Task: estimate the MS-B86bl result for elemental silicon (space group #206) (+3.6% shear, axes [001] and [110]).
Answer: ΔE vs. the undeformed cell 5.188 meV/atom and shearing stress 2.544 GPa

Task: estimate the PET-OMat-S (machine-learned potential) result for Mo4AlGeC2 (space group #187) ((10-10)-plane biaxial strain: +2.4%).
Answer: ΔE vs. the undeformed cell 13.98 meV/atom and average of the two in-plane principal stresses (tension taken as positive) 6.837 GPa

Q: What does PET-OMAD-S (machine-learned potential) give for orthorhombic strontium zirconium oxide (space group #62) (+1.2% axial strain in the [100] direction)?
A: The ΔE vs. the undeformed cell is 1.215 meV/atom and the uniaxial stress σ (positive in tension) is 2.401 GPa.

Q: What does AM05 give for AgInSn2 (space group P4/mmm) (+6.75% shear strain between [100] and [001]) (remark: doubtful)?
A: The ΔE vs. the undeformed cell is 2.603 meV/atom.

Q: What does HSE06 hybrid DFT give for Mo4IrRhCu2 (space group #123) ((001) plane strained biaxially by -4.5%, remaining dimensions unchanged)?
A: The ΔE vs. the undeformed cell is 124.5 meV/atom and the average of the two in-plane principal stresses (tension taken as positive) is -36.02 GPa.

Q: What does MACE-MPA-0 (machine-learned potential) give for ScPtPdIn (space group #216) ((111) plane strained biaxially by -3.6%, remaining dimensions unchanged)?
A: The ΔE vs. the undeformed cell is 48.26 meV/atom and the average of the two in-plane principal stresses (tension taken as positive) is -13.46 GPa.

Task: estimate the CHGNet 0.3.0 (machine-learned potential) result for AgPbSeF (space group P4/nmm) (-1.5% biaxial strain in the (001) plane).
Answer: ΔE vs. the undeformed cell 1.524 meV/atom and average of the two in-plane principal stresses (tension taken as positive) -0.762 GPa

Q: What does SevenNet-0 (machine-learned potential) give for Ti5MoFe6 (space group #71) (uniaxial [100] strain of +3.6%, laterally clamped) (remark: doubtful: it relaxed to a cell whose proportions differ from the given one's by over 8%)?
A: The ΔE vs. the undeformed cell is 10.87 meV/atom and the uniaxial stress σ (positive in tension) is 7.957 GPa.